First-principles data

HSEsol gives Mn8Ge (I4/mmm) a cell volume of 186.8 Å³ and a number of atoms in the cell of 18.
DFT (PBE) predicts that Tb2IrAl4Si2 (I4/mmm) has a cell volume (Z = 2) of 343.1 Å³.
DFT (r2SCAN) gives KCdSb (P6_3/mmc) a cell volume (Z = 2) of 207.4 Å³ and a volume per atom of 34.56 Å³.
optB88-vdW predicts that BaHAt (P4/nmm) has a cell volume of 184.8 Å³, a number of formula units Z of 2 and a volume per atom of 30.79 Å³.
rev-vdW-DF2 gives NbWMoSi6 (Fmm2) a cell volume of 506.4 Å³ and a number of atoms in the cell of 36.
r²SCAN+rVV10 gives Nb5Pb2Te2 (I4/mmm) a cell volume (Z = 2) of 412.7 Å³.
rVV10 gives Mg2InGa (P4/mmm) a cell volume of 87.34 Å³ and a number of formula units Z of 1.
DFT (PBEsol) predicts that VZn2CdGa3 (C2/m) has a cell volume (Z = 2) of 229.0 Å³.
DFT (PBEsol) gives Ti4Ag9C3 (P2/m) a cell volume of 928.0 Å³ and a number of atoms in the cell of 64.
r²SCAN+rVV10 gives Rb2CuVTe2Se2 (Fdd2) a cell volume of 2042 Å³ and a number of formula units Z of 8.
rVV10 gives NaH2N (P-42_1m) a cell volume (8 atoms) of 78.07 Å³.
DFT (r2SCAN) predicts that Eu3BrCl5 (P3m1) has a cell volume of 259.5 Å³ and a number of atoms in the cell of 9.
DFT (r2SCAN) gives Ti8HfVGe6 (I-42m) a cell volume of 512.2 Å³ and a number of atoms in the cell of 32.
PET-OMat-S (machine-learned potential) gives WC-type molybdenum mononitride (P-6m2) a cell volume of 20.34 Å³ and a number of formula units Z of 1.
DFT (PBEsol) gives SnGe (P3m1) a cell volume of 228.7 Å³ and a number of formula units Z of 4.
PET-OMAD-S (machine-learned potential) gives MgCd5S2Te4 (P3m1) a cell volume of 367.6 Å³, a number of atoms in the cell of 12 and a volume per atom of 30.63 Å³.
DFT (r2SCAN) predicts that GeIr2O7 (C2/c) has a cell volume (40 atoms) of 407.2 Å³ and a volume per atom of 10.18 Å³.
DFT (PBEsol) predicts that PtIrSi (F-43m) has a cell volume of 177.4 Å³ and a number of atoms in the cell of 12.
revPBE gives zinc oxide (ZnO) (F-43m) a cell volume (Z = 4) of 100.3 Å³.
BKS (force field) gives beta-cristobalite SiO2 (I-42d) (remark: doubtful) a cell volume (Z = 4) of 203.1 Å³.
BEEF-vdW gives CsMgRhCl6 (P312) a cell volume of 281.4 Å³ and a number of formula units Z of 1.
DFT (r2SCAN) gives CoPtNi2Si4 (I4mm) a cell volume (16 atoms) of 192.0 Å³.
DFT (PBEsol) predicts that BaSrTiSnO6 (F-43m) has a cell volume of 518.3 Å³ and a number of atoms in the cell of 40.
DFT (r2SCAN) gives CaLaCu (Cmcm) a cell volume of 371.9 Å³ and a number of formula units Z of 4.